Computed values

MgLaIrGe2 in C2 / optPBE-vdW (remark: doubtful: it includes the strain energy of another functional's geometry) / relative energy vs. I$\bar{4}$m2 ordering: 21.54 meV/atom